DFT results

We ran HSE06 on triclinic ordered YSe1.5S0.5 (#1) and found that its Debye characteristic temperature from elastic data is 265.6 K.
We ran PBEsol on KYS2 (R-3m) and found that its Debye characteristic temperature from elastic data is 346.2 K.